Cd3 S2 Se4 Zn3 (space group P3m1), uniaxial [11̄00] strain of -1.6% | PET-OMat-S (machine-learned potential) | minimum optical phonon frequency ω_min at the Γ point (imaginary modes negative): 25.75 1/cm
YLiGa (space group P63/mmc), at 4 GPa | PET-OMat-S (machine-learned potential) | minimum optical phonon frequency ω_min at the Γ point (imaginary modes negative): 101.5 1/cm
Hf1 S1 Se1 (space group P6₃mc) | r2SCAN+D3(BJ) | minimum optical phonon frequency ω_min at the Γ point (imaginary modes negative): 17.81 1/cm
Cd1 F6 He2 Hf1 (space group Fm3̄m) | PBEsol | minimum optical phonon frequency ω_min at the Γ point (imaginary modes negative): 36.50 1/cm | relative permittivity εr (electronic contribution, averaged over directions): 2.140 | orientationally averaged refractive index in the long-wavelength limit: 1.463 | birefringence (ne − no): 0.000
Ag1 Cd1 Cu1 Se4 Si1 (space group I4̄), at the lattice parameters of AgCuZnSiSe₄ | PBEsol | minimum optical phonon frequency ω_min at the Γ point (imaginary modes negative): 20.02 1/cm
barium indium phosphide BaInP (space group P4/nmm) | PET-OMAD-S (machine-learned potential) | minimum optical phonon frequency ω_min at the Γ point (imaginary modes negative): 28.06 1/cm
LaPt₄Al₃ intermetallic (space group R3̄m), (112̄0) in-plane biaxial strain of +2.25%, no out-of-plane cell relaxation | r2SCAN | minimum optical phonon frequency ω_min at the Γ point (imaginary modes negative): 59.35 1/cm
barium vanadium nickel arsenide BaVNiAs₂ (space group I4̄m2) | r2SCAN | minimum optical phonon frequency ω_min at the Γ point (imaginary modes negative): 79.20 1/cm